We ran r²SCAN+U on SrAgNiF6 (#14) and found that its elastic constant (C46) is 8.4 GPa.